Computed values

Formula  Symmetry  Method  Result
SnCSi22  P1  GFN1-xTB (tight binding)  conventional cell volume 506.7 Å³; number of atoms in the cell 24
magnesium tantalum sulfide (Mg2TaS3)  P-3m1  SevenNet-0 (machine-learned potential)  conventional cell volume (Z = 1) 100.9 Å³